* rock-salt SrSe (space group Fm-3m): rev-vdW-DF2 conventional cell volume (8 atoms) 243.4 Å³, volume per atom 30.43 Å³